Calculated properties

With DFT-r2SCAN, we obtain for Sm-type yttrium a real permittivity ε′ at 633 nm of -2.0 and an ε″(633 nm) of 18.